Task: estimate the r²SCAN result for Ti2Ni2Zn3 (R-3m).
Answer: unscreened plasma energy of free electrons 2.30 eV, least unscreened plasma energy over polarisations 2.17 eV, lowest plasmon 14.18 eV, plasmonic quality −ε1/ε2 at 633 nm 0.20, sunlight absorbed by an opaque piece 44 % and daylight through a 10 nm film 28 %

Q: What does r²SCAN give for Hf4PdAg intermetallic (P4/mmm)?
A: The electrons per atom (filled shells, Hf 5d) is 3.0, the band centre from the Fermi level (filled shells, Hf 5d) is -1.77 eV, the electrons per atom (filled shells, Pd 4d) is 9.2, the band centre from the Fermi level (filled shells, Pd 4d) is -3.90 eV, the electrons per atom (filled shells, Ag 4d) is 9.7 and the band centre from the Fermi level (filled shells, Ag 4d) is -5.42 eV.

Q: What does r2SCAN + SOC give for holes in LaInOSe2 (P4/nmm) (remark: The undoped crystal's own electrons and holes change the coefficient by 10 μV/K or more up to 10¹⁸ per cm³ at 900 K, and the second set's often at heavier doping and lower temperature too. Those values hang on the gap, and on giving electrons and holes the same relaxation time. r2SCAN usually makes a gap too narrow. HSE06 gives these bands a gap of 1.59 eV)?
A: The highest power factor over relaxation time (with a coefficient of at least 100 microvolt per K, 300 K) is 3.2 ×10¹⁰ W/(m K² s).

Task: estimate the r²SCAN result for lanthanum cobalt carbide (La2CoC) (Pmmn).
Answer: largest spin moment within a sphere 0.52 μB

Q: What does r2SCAN+rVV10 give for C9H8MnO8 (P-1)?
A: The magnetic moment is 0.00 μB/atom.

Task: estimate the r2SCAN+rVV10 with HSE06 band edges result for N at the Se position (NSe) in ordered W0.875Mo0.125Se2 (P-6m2) (lattice site 6n, (x, y, z) = (0.83, 0.17, 0.13), synthesis conditions where the defect forms most readily).
Answer: formation energy with Fermi level at valence band top (charge 0) 1.44 eV and formation energy with Fermi level at valence band top (charge -1) 1.77 eV

Q: What does r2SCAN+U give for Ag2CoF4 (Pbca)?
A: The electron effective mass is 0.53 m_e.

Task: estimate the r2SCAN+rVV10 result for Au4Bi2S (C2/m).
Answer: volume 22.7 Å³/atom

Q: What does r²SCAN give for Ca2RuAuN (P4/mmm)?
A: The calculated band gap with spin-orbit coupling is 0.00 eV.

Q: What does r2SCAN+rVV10 give for Ba6OSe3S2 (C2/m)?
A: The elastic constant (C11) is 94.9 GPa, the elastic constant (C12) is 21.1 GPa, the elastic constant (C13) is 20.2 GPa, the elastic constant (C22) is 73.4 GPa, the elastic constant (C23) is 38.8 GPa and the elastic constant (C33) is 75.1 GPa.

Task: estimate the r2SCAN + SOC result for MnSbF4 (I41/amd).
Answer: orbital moments (spins along c, Sb) 0.000 μB

Task: estimate the r2SCAN+rVV10 result for the (110) face of aluminum tantalum oxide (AlTa2O6) (P42/mnm).
Answer: surface energy 1.15 J/m2

Task: estimate the r2SCAN+rVV10 with HSE06 band edges result for Cr(110) in contact with ZrO2(101) (tetragonal zirconia type).
Answer: electron barrier 1.27 eV

Task: estimate the HSE06+D3 result for Ag2PbSeS2 (Cmc21).
Answer: volume 25.4 Å³/atom

Task: estimate the r²SCAN result for scandium palladium germanide (Sc2Pd3Ge2) (C2/m).
Answer: colour CIELAB (L*) 76, colour CIELAB (a*) 1, colour CIELAB (b*) -1 and colour CIELAB (C*) 2

Q: What does r²SCAN give for KCO2N5 (P21/c)?
A: The highest polar longitudinal frequency is 1563 cm-1.